Computed values

| formula | symmetry | theory | result |
|---|---|---|---|
| CaCeAs2 | R-3m | r2SCAN+rVV10 | quadrupole coupling size (As) 12.3 MHz; highest NQR line (As) 6.15 MHz |
| BaLaAu3 | Cmcm | r2SCAN meta-GGA | quadrupole coupling size (La) 12.9 MHz; highest NQR line (La) 2.64 MHz |
| LaIrB | Cmce | r2SCAN meta-GGA | quadrupole coupling size (B) 1.89 MHz; highest NQR line (B) 1.08 MHz |
| orthorhombic TbPdAl | - | r2SCAN meta-GGA | quadrupole coupling size (Al) 4.19 MHz; highest NQR line (Al) 1.20 MHz |
| double perovskite Sr2DySbO6 | - | r2SCAN meta-GGA | quadrupole coupling size (Sb) 10.8 MHz; highest NQR line (Sb) 2.90 MHz |
| TiVCAs | P63mc | r2SCAN meta-GGA | quadrupole coupling size (As) 77.1 MHz; highest NQR line (As) 38.5 MHz |
| K3Mn2Br2Cl5 | I4/mmm | r2SCAN+U+rVV10 | quadrupole coupling size (Br) 82.5 MHz; highest NQR line (Br) 41.2 MHz |
| LiHfF5 | C2/c | r2SCAN meta-GGA | quadrupole coupling size (Hf) 2820 MHz; highest NQR line (Hf) 604 MHz |
| Zr2Ir3Al | P63/mmc | r2SCAN meta-GGA | quadrupole coupling size (Al) 9.66 MHz; highest NQR line (Al) 2.90 MHz |
| MgHf3Ru2 | P4/mmm | r2SCAN meta-GGA | quadrupole coupling size (Ru) 30.9 MHz; highest NQR line (Ru) 9.26 MHz |
| NiCr2O4 | I41/amd | r2SCAN+U | quadrupole coupling size (Cr) 5.85 MHz; highest NQR line (Cr) 2.97 MHz; field gradient Vzz (O) 2.17 ×10²¹ V/m²; field gradient's asymmetry (O) 0.31; quadrupole coupling size (O) 1.34 MHz; highest NQR line (O) 0.395 MHz |
| CsLaZn2Br8 | R-3 | r2SCAN+rVV10 | quadrupole coupling size (La) 7.27 MHz; highest NQR line (La) 1.56 MHz; field gradient Vzz (Zn) -4.37 ×10²¹ V/m²; field gradient's asymmetry (Zn) 0.00; quadrupole coupling size (Zn) 12.9 MHz; highest NQR line (Zn) 3.86 MHz |
| VAsO2Cl | P21/m | r2SCAN+U | quadrupole coupling size (As) 183 MHz; highest NQR line (As) 94.2 MHz; field gradient Vzz (Cl) -4.31 ×10²¹ V/m²; field gradient's asymmetry (Cl) 0.28; quadrupole coupling size (Cl) 8.51 MHz; highest NQR line (Cl) 4.31 MHz |
| CaLaSn | P4/nmm | r2SCAN meta-GGA | quadrupole coupling size (La) 10.1 MHz; highest NQR line (La) 2.16 MHz; field gradient Vzz (Sn) 2.29 ×10²¹ V/m²; field gradient's asymmetry (Sn) 0.00 |
| Sc2CrRh5B2 | P4/mbm | r2SCAN meta-GGA | quadrupole coupling size (Cr) 10.8 MHz; highest NQR line (Cr) 5.41 MHz; field gradient Vzz (B) 0.29 ×10²¹ V/m²; field gradient's asymmetry (B) 0.84; quadrupole coupling size (B) 0.286 MHz; highest NQR line (B) 0.159 MHz |
| Cu6TaNbS8 | P-4m2 | r2SCAN meta-GGA | quadrupole coupling size (Nb) 0.790 MHz; highest NQR line (Nb) 0.132 MHz |